First-principles data

1. C₇H₁₂ClNO₆ [P-1]: r2SCAN+rVV10 shifted to the HSE06 gap refractive index n at 39° from [010] (λ = 589 nm) 1.53, index of refraction at 589 nm along a principal axis tilted 37° from a 1.82, principal refractive index at 589 nm (axis inclined 21° to c) 1.97